Computed values

We ran HSE06 hybrid DFT on MnPtCl6 (R-3) and found that its cell volume (hexagonal axes) is 542.1 Å³ and its number of atoms in the cell is 24.
We ran GGA-PBE on NaLiSb2F12 (R-3m) and found that its cell volume (hexagonal axes) is 830.0 Å³ and its number of atoms in the cell is 48.
When orthorhombic SnIn3Ni2 (Fmm2, #42) is calculated with r2SCAN meta-GGA, the cell volume (Z = 4) is 441.6 Å³ and the volume per atom is 18.40 Å³.
When cubic SnIn (Pm-3m, #221) is calculated with MS2, the cell volume is 50.97 Å³ and the number of atoms in the cell is 2.
When orthorhombic Rh3Ni2Ca2B4 (Fmmm, #69) is calculated with r2SCAN meta-GGA, the cell volume (Z = 4) is 573.3 Å³.
We ran vdW-DF3-opt1 on trigonal AlSiS3 (P-31m, #162) and found that its cell volume is 192.0 Å³, its number of atoms in the cell is 10 and its volume per atom is 19.20 Å³.
We ran rev-vdW-DF2 on orthorhombic Cr3B4 (Immm, #71) and found that its cell volume (Z = 2) is 110.7 Å³ and its volume per atom is 7.910 Å³.
We ran GAM on triclinic NiCoPd2Sb8 (P-1, #2) and found that its cell volume (12 atoms) is 272.9 Å³.
We ran r2SCAN+rVV10 on triclinic C3H10N10O2 (P-1, #2) and found that its cell volume (Z = 2) is 423.5 Å³.
When Lu2Hf4O11 (Cm) is calculated with HSE06 hybrid DFT, the cell volume is 402.9 Å³, the number of atoms in the cell is 34 and the volume per atom is 11.85 Å³.
When CuAu-I-type platinum manganese is calculated with r2SCAN meta-GGA, the cell volume (Z = 1) is 29.38 Å³.
We ran r2SCANh on monoclinic BiGa24In8P31 (Cm, #8) and found that its cell volume (128 atoms) is 2790 Å³.
When rock-salt sodium chloride (Fm-3m, #225) is calculated with GGA-PBEsol, the cell volume (8 atoms) is 175.1 Å³ and the volume per atom is 21.88 Å³.
We ran r2SCAN meta-GGA on hexagonal IrRuBa3LiO9 (P63mc, #186) and found that its cell volume is 413.7 Å³ and its number of formula units Z is 2.
We ran GGA-PBEsol on monoclinic CuNiPdLa2 (P21/m, #11) and found that its cell volume is 208.3 Å³ and its number of atoms in the cell is 10.
When Ag2TiCl6 (R-3) is calculated with r2SCAN+D3(BJ), the cell volume (hexagonal axes) is 607.0 Å³ and the number of atoms in the cell is 27.
When alpha-NaFeO2-type BiKSe2 is calculated with B3LYP, the cell volume (hexagonal axes, 12 atoms) is 383.8 Å³ and the volume per atom is 31.98 Å³.
When fluorite-type Ga2Au is calculated with r2SCAN meta-GGA, the cell volume is 227.7 Å³ and the number of atoms in the cell is 12.
We ran r2SCAN meta-GGA on hexagonal Pt24Sc8B (P63mc, #186) and found that its cell volume (Z = 2) is 1032 Å³.
We ran r2SCAN meta-GGA on monoclinic MoNb2Ti3 (P21/m, #11) and found that its cell volume is 203.8 Å³ and its number of atoms in the cell is 12.
We ran PET-MAD-S 1.6 (machine-learned potential) on monoclinic Au3KS2 (C2/m, #12) and found that its cell volume (Z = 4) is 640.0 Å³.
When tetragonal PdPt2Fe3 (P4/mmm, #123) is calculated with HSE06 hybrid DFT, the cell volume (6 atoms) is 84.96 Å³ and the volume per atom is 14.16 Å³.
We ran rev-vdW-DF2 on MgAl2SiN4 (I-42m) and found that its cell volume is 170.2 Å³ and its number of formula units Z is 2.
When orthorhombic TcMo2B2 (Cmmm, #65) is calculated with r2SCAN meta-GGA, the cell volume (10 atoms) is 111.2 Å³ and the volume per atom is 11.12 Å³.
We ran GGA-PBEsol on α-cristobalite silica and found that its cell volume is 179.2 Å³, its number of atoms in the cell is 12 and its volume per atom is 14.93 Å³.
We ran PET-MAD-S 1.6 (machine-learned potential) on monoclinic SnPb2SrTe3S (Pm, #6) and found that its cell volume (8 atoms) is 269.3 Å³ and its volume per atom is 33.66 Å³.
We ran HISS on triclinic Sc2Hg2Ag2TeS5 (P1, #1) and found that its cell volume (12 atoms) is 312.5 Å³.
When tetragonal Cd2LiNa3Ge2Se8 (P-4, #81) is calculated with r2SCAN+rVV10, the cell volume (16 atoms) is 427.8 Å³ and the volume per atom is 26.74 Å³.
When rhombohedral Hf4Ge4H (R3m, #160) is calculated with r2SCAN meta-GGA, the cell volume (hexagonal axes, Z = 3) is 483.0 Å³.
When CaMg2Au4 (I4/mmm) is calculated with r2SCAN meta-GGA, the cell volume (Z = 2) is 274.1 Å³.
We ran r2SCAN+rVV10 on Ag2SbTe3 (Immm) and found that its cell volume is 317.0 Å³, its number of atoms in the cell is 12 and its volume per atom is 26.42 Å³.
We ran PET-OMAD-S (machine-learned potential) on monoclinic zinc tungstate (P2/c, #13) and found that its cell volume (Z = 2) is 131.3 Å³.